compound, symmetry, theory, result
SrMn6PdO12, "Immm, #71", r2SCAN, volume of the conventional unit cell 428.8 Å³; number of atoms in the cell 40
CeRhZn, "Pnma, #62", PBE, volume of the unit cell 234.2 Å³; number of atoms in the cell 12